β-CrHO2 (#31) was studied in r2SCAN+U, where its total spin moment equals 0.00 μB per formula unit.
Cr4O15Sr6Y2 (#5) was studied in DFT (r2SCAN), where its total spin moment equals 0.00 μB per formula unit.
Within PBE+U, Ca4Fe6MoO16 (#42) is found to have a total spin moment of 0.00 μB per formula unit.
Within DFT (r2SCAN), InAlAs2 (P-4m2) is found to have a total spin moment of 0.00 μB per formula unit.
Within DFT (r2SCAN), B2F14SbY (#20) is found to have a total spin moment of 0.00 μB per formula unit.
Within DFT (r2SCAN), Nb3W5 (#229) is found to have a total spin moment of 0.00 μB per formula unit.
Within WC, NbO4V (#65) (remark: other calculations of this phase find no net moment) is found to have a total spin moment of 1.82 μB per formula unit.
Within DFT (r2SCAN), Mn8Al9Ge7 (P4mm) is found to have a total spin moment of 17.95 μB per formula unit.
CuMnScSi2 (#119) was studied in DFT (r2SCAN), where its total spin moment equals 3.31 μB per formula unit.
Within DFT (PBE), FeLi2O4 (#122) is found to have a total spin moment of 0.00 μB per formula unit.
Within DFT (r2SCAN), BeFHO (#9) is found to have a total spin moment of 0.00 μB per formula unit.
V2MnIr2Ru (I4mm) was studied in DFT (r2SCAN) (remark: doubtful: it relaxed to a cell whose proportions differ from the given one's by over 8%; another spin order may be lower), where its total spin moment equals 6.57 μB per formula unit.